Within r2SCAN, La₂I₃Cl₃ [Cm, monoclinic] is found to have a shear modulus of 9 GPa and a Young's modulus of elasticity of 22 GPa.
Within r2SCAN, Mg6Pd5As [Immm] is found to have a shear modulus of 31.9 GPa, a Young's modulus of elasticity of 86.0 GPa, a Poisson ratio (ν) of 0.35, a ρ_calc of 6.44 g cm⁻³, a modulus of hydrostatic compression of 95.2 GPa and a Ranganathan–Ostoja-Starzewski anisotropy index of 3.2.
Fe₃Co₂B₃ [I4̄2m, tetragonal] was studied in r2SCAN, where its shear modulus equals 116 GPa and its Young's modulus of elasticity equals 297 GPa.
Cu2(CH4N2S)(CN)2 [P21] was studied in r2SCAN, where its shear modulus equals 9.1 GPa, its Young's modulus of elasticity equals 23.9 GPa, its Poisson ratio (ν) equals 0.32, its ρ_calc equals 2.50 g cm⁻³, its modulus of hydrostatic compression equals 19.2 GPa and its Ranganathan–Ostoja-Starzewski anisotropy index equals 1.4.
Within r2SCAN, Co₂GaGeSb [P3m1, trigonal] is found to have a shear modulus of 36.6 GPa and a Young's modulus of elasticity of 100 GPa.
Within r2SCAN, HfZr₃N₂ [P3̄m1, trigonal] is found to have a shear modulus of 82 GPa and a Young's modulus of elasticity of 210 GPa.
Within r2SCAN, SrBiO₃ [P2₁/c, monoclinic] is found to have a shear modulus of 56 GPa and a Young's modulus of elasticity of 145 GPa.
Ba₂LaFe₂O₇ [I4/mmm, tetragonal] was studied in r2SCAN+U, where its shear modulus equals 64.6 GPa, its Young's modulus of elasticity equals 167 GPa, its Poisson ratio (ν) equals 0.29, its ρ_calc equals 6.43 g cm⁻³, its modulus of hydrostatic compression equals 131 GPa and its Ranganathan–Ostoja-Starzewski anisotropy index equals 0.20.
Within r2SCAN+rVV10, SrZn₂Sb₂ [P3̄m1, trigonal] is found to have a shear modulus of 17 GPa and a Young's modulus of elasticity of 47 GPa.
Bi₂Cu(SeO₃)₄ [P2₁/c, monoclinic] was studied in r2SCAN, where its shear modulus equals 17.4 GPa, its Young's modulus of elasticity equals 44.9 GPa, its Poisson ratio (ν) equals 0.29, its ρ_calc equals 5.66 g cm⁻³, its modulus of hydrostatic compression equals 33.9 GPa and its Ranganathan–Ostoja-Starzewski anisotropy index equals 1.7.
Ti₂VS₆ [P1̄, triclinic] was studied in r2SCAN+rVV10, where its shear modulus equals 29.1 GPa, its Young's modulus of elasticity equals 70.5 GPa, its Poisson ratio (ν) equals 0.21, its ρ_calc equals 3.33 g cm⁻³, its modulus of hydrostatic compression equals 33.0 GPa and its Ranganathan–Ostoja-Starzewski anisotropy index equals 3.4.
Within r2SCAN, SrGe [Cmcm, orthorhombic] is found to have a shear modulus of 32.1 GPa, a Young's modulus of elasticity of 76.7 GPa, a Poisson ratio (ν) of 0.20, a ρ_calc of 4.61 g cm⁻³, a modulus of hydrostatic compression of 41.6 GPa and a Ranganathan–Ostoja-Starzewski anisotropy index of 0.16.
Mn₃Fe₂Al₃ [P6₃/mcm, hexagonal] was studied in r2SCAN, where its shear modulus equals 68 GPa and its Young's modulus of elasticity equals 172 GPa.
Within r2SCAN, LaAuSb [P63/mmc] is found to have a shear modulus of 36 GPa and a Young's modulus of elasticity of 93 GPa.
LaCu₂Ga₂ [I4/mmm, tetragonal] was studied in r2SCAN, where its shear modulus equals 37.8 GPa, its Young's modulus of elasticity equals 99.5 GPa, its Poisson ratio (ν) equals 0.32, its ρ_calc equals 7.33 g cm⁻³, its modulus of hydrostatic compression equals 90.4 GPa and its Ranganathan–Ostoja-Starzewski anisotropy index equals 1.6.
cryolithionite (Na₃Li₃Al₂F₁₂) was studied in r2SCAN, where its shear modulus equals 30.4 GPa, its Young's modulus of elasticity equals 76.4 GPa, its Poisson ratio (ν) equals 0.26, its ρ_calc equals 2.83 g cm⁻³, its modulus of hydrostatic compression equals 52.9 GPa and its Ranganathan–Ostoja-Starzewski anisotropy index equals 0.00. Measurements on it find a density of 2.772 g/cm³ (cryolithionite, calculated from lattice constant, X-ray).
Within r2SCAN+rVV10, Hf₁₆Ta₄TlC₁₆Sb₈ [P3̄m1, trigonal] is found to have a shear modulus of 42 GPa and a Young's modulus of elasticity of 106 GPa.
Within r2SCAN+rVV10, TlCo₃S₅ [P2₁/m, monoclinic] is found to have a shear modulus of 37 GPa and a Young's modulus of elasticity of 98 GPa.
Ta₃W [P2/m, monoclinic] was studied in r2SCAN, where its shear modulus equals 71.6 GPa, its Young's modulus of elasticity equals 194 GPa, its Poisson ratio (ν) equals 0.36, its ρ_calc equals 17.3 g cm⁻³, its modulus of hydrostatic compression equals 227 GPa and its Ranganathan–Ostoja-Starzewski anisotropy index equals 0.03.
Within r2SCAN, SrMnRhP2 [I-4m2] is found to have a shear modulus of 39.1 GPa, a Young's modulus of elasticity of 100 GPa, a Poisson ratio (ν) of 0.28, a ρ_calc of 5.52 g cm⁻³, a modulus of hydrostatic compression of 72.9 GPa and a Ranganathan–Ostoja-Starzewski anisotropy index of 0.56.
ScHfFeCo [F4̄3m, cubic] was studied in r2SCAN, where its shear modulus equals 76.3 GPa, its Young's modulus of elasticity equals 190 GPa, its Poisson ratio (ν) equals 0.24, its ρ_calc equals 9.12 g cm⁻³, its modulus of hydrostatic compression equals 124 GPa and its Ranganathan–Ostoja-Starzewski anisotropy index equals 0.18.
Within r2SCAN, Ca₃Si₈P₁₄ [P2₁/c, monoclinic] is found to have a shear modulus of 38.4 GPa, a Young's modulus of elasticity of 93.4 GPa, a Poisson ratio (ν) of 0.21, a ρ_calc of 2.51 g cm⁻³, a modulus of hydrostatic compression of 53.8 GPa and a Ranganathan–Ostoja-Starzewski anisotropy index of 0.48.
Ba₆TeSe₂S₃ [C2/m, monoclinic] was studied in r2SCAN+rVV10, where its shear modulus equals 23.8 GPa, its Young's modulus of elasticity equals 59.9 GPa, its Poisson ratio (ν) equals 0.26, its ρ_calc equals 4.71 g cm⁻³, its modulus of hydrostatic compression equals 41.5 GPa and its Ranganathan–Ostoja-Starzewski anisotropy index equals 1.1.
PbAu₂F₈ [I422, tetragonal] was studied in r2SCAN, where its shear modulus equals 11 GPa and its Young's modulus of elasticity equals 30 GPa.
Y₂ScRh₅B₂ [P4/mbm, tetragonal] was studied in r2SCAN, where its shear modulus equals 81.3 GPa, its Young's modulus of elasticity equals 210 GPa, its Poisson ratio (ν) equals 0.29, its ρ_calc equals 8.49 g cm⁻³, its modulus of hydrostatic compression equals 169 GPa and its Ranganathan–Ostoja-Starzewski anisotropy index equals 0.02.
CaFeAl9 [P63/mmc] was studied in r2SCAN, where its shear modulus equals 28.0 GPa, its Young's modulus of elasticity equals 75.1 GPa, its Poisson ratio (ν) equals 0.34, its ρ_calc equals 2.93 g cm⁻³, its modulus of hydrostatic compression equals 77.4 GPa and its Ranganathan–Ostoja-Starzewski anisotropy index equals 3.9.
Within r2SCAN, ScMgAgSn [Pmmm] is found to have a shear modulus of 37.5 GPa, a Young's modulus of elasticity of 95.7 GPa, a Poisson ratio (ν) of 0.28, a ρ_calc of 5.95 g cm⁻³, a modulus of hydrostatic compression of 70.5 GPa and a Ranganathan–Ostoja-Starzewski anisotropy index of 0.73.
Within r2SCAN+D4, Y₄As₃ [R3̄m, rhombohedral] is found to have a shear modulus of 36 GPa and a Young's modulus of elasticity of 91 GPa.
Sc₆Co₂Si [Immm, orthorhombic] was studied in r2SCAN, where its shear modulus equals 45 GPa and its Young's modulus of elasticity equals 114 GPa.
Ba₇Mn(BO₃)₆ [R3̄, rhombohedral] was studied in r2SCAN+U, where its shear modulus equals 30.4 GPa, its Young's modulus of elasticity equals 80.0 GPa, its Poisson ratio (ν) equals 0.31, its ρ_calc equals 4.88 g cm⁻³, its modulus of hydrostatic compression equals 69.7 GPa and its Ranganathan–Ostoja-Starzewski anisotropy index equals 0.12.
Within r2SCAN+U, Sr3CaMnO6 [R-3c] is found to have a shear modulus of 69.9 GPa, a Young's modulus of elasticity of 174 GPa, a Poisson ratio (ν) of 0.24, a ρ_calc of 4.95 g cm⁻³, a modulus of hydrostatic compression of 113 GPa and a Ranganathan–Ostoja-Starzewski anisotropy index of 0.15.
Hf5Te4 [I4/m] was studied in r2SCAN+rVV10, where its shear modulus equals 40 GPa and its Young's modulus of elasticity equals 104 GPa.